DFT results

Ni5SbTe2 [I4/mmm] was studied in r2SCAN+rVV10, where its single-layer strain on separation from the parent crystal equals 0.0 %, its stacking period per layer in the parent crystal equals 9.48 Å and its closest interlayer contact distance equals 3.85 Å.

In4(P2S6)3 [P21/c] was studied in r2SCAN+rVV10, where its single-layer strain on separation from the parent crystal equals 0.0 %, its stacking period per layer in the parent crystal equals 6.54 Å and its closest interlayer contact distance equals 3.72 Å.